* triclinic Ga3AlO6 [P-1], electrons in the conduction band: HSE06+SOC thermopower S with 1e+18 carriers/cm³ at 900 K -486 μV K⁻¹, thermopower S with 1e+19 carriers/cm³ at 900 K -291 μV K⁻¹, thermopower S with 1e+20 carriers/cm³ at 900 K -120 μV K⁻¹
* monoclinic Mg4AuCu2Al [C2/m], sheared by +0.75% between the [100] and [010] axes: MS-B86bl density of states within about 0.2 eV of the Fermi energy 0.277 states/eV per atom
* hexagonal VCu2 [P6/mmm]: r2SCAN Drude plasma frequency 2.34 eV, Fermi velocity v_F (rms) 3.05 ×10⁵ m/s, λ × ρ_0 28.8 ×10⁻¹⁶ Ω m², min. plasma freq. 1.73 eV, plasma frequency along the direction where it is highest 2.59 eV, ρλ along the most favorable axis 25.0 ×10⁻¹⁶ Ω m²
* Sc6Ni2Pd [Immm]: r2SCAN plasma frequency anisotropy ω_p,mid/ω_p,max along the principal axes 0.95, α_sol (flat surface) 43 %, daylight transmittance at a film thickness of 10 nm 27 %, −ε′/ε″ (250 nm) 0.287, R(250 nm) 42 %, reflectance difference between polarizations at 250 nm 8 points
* monoclinic Sc3OsC4 [C2/m]: HSE06+SOC smallest eigenvalue of the σ/τ tensor at zero doping and 300 K 40 ×10¹⁸ per Ω m s, smallest eigenvalue of the σ/τ tensor at zero doping and 600 K 42 ×10¹⁸ per Ω m s, smallest eigenvalue of the σ/τ tensor at zero doping and 900 K 44 ×10¹⁸ per Ω m s
* Cr5Ir [P4/mmm]: MACE-MPA-0 (machine-learned potential) minimum optical phonon frequency ω_min at the Γ point (imaginary modes negative) 97.50 cm-1
* cubic ScPdCuAu [F-43m]: r2SCAN partial DOS of Sc 3d states at E_F per eV and Sc atom 0.72, partial DOS of Pd 4d states at E_F per eV and Pd atom 0.16, partial DOS of Cu 3d states at E_F per eV and Cu atom 0.082, partial DOS of Au 5d states at E_F per eV and Au atom 0.077
* orthorhombic Dy2TeSe2 [Pnma]: r2SCAN+rVV10 (remark: 4f moments left out) net spin moment 0.00 μ_B/atom
* cubic Fr2NaSbF6 [Fm-3m]: r2SCAN cell volume per atom 19.4 Å³ per atom
* BaSrSeTe [R3m], (11-20) surface, 11.6 Å film: r2SCAN surface formation energy 0.65 J m⁻²
* cubic NaYOsH6 [F-43m]: r2SCAN electron band mass 0.68 m₀
* ZnIn2Se2S2 [C2]: r2SCAN+SOC valence-band Δ_SO 0.23 eV, valence-band spin splitting 0.00 meV, α (VB spin splitting) 0.09 eV Å, energy separation of the spin-split conduction bands 0.00 meV, CB spin-splitting coefficient α 0.11 eV Å
* tetragonal Y4RuRh [I4_1/amd]: r2SCAN cell volume per atom 25.8 Å³ per atom
* monoclinic K3CePu2Se6 [C2/m]: r2SCAN+rVV10 energy above the hull (EAH) 0.0 meV per atom, crystal binding energy relative to isolated atoms 4.46 eV per atom, D_calc 5.55 g/cm³, formation enthalpy with spin-orbit coupling -1.880 eV per atom
* rhombohedral Pb2O3 [R-3]: r2SCAN enthalpy of formation -1.08 eV per atom [lab value: Pb2O3 (P21/c): formation enthalpy = -491.7 kJ/mol (298 K)]
* orthorhombic LaSb3O9 [Cmcm], vacancy on the lanthanum sublattice (VLa), at the allowed chemical potentials that minimize its formation energy: r2SCAN with HSE06 band edges ΔE_f(q = +1) with the Fermi energy at the VBM 5.87 eV, ΔE_f(q = -1) with the Fermi energy at the VBM 7.64 eV, ΔE_f(q = -2) with the Fermi energy at the VBM 8.54 eV, ΔE_f(q = -3) with the Fermi energy at the VBM 10.06 eV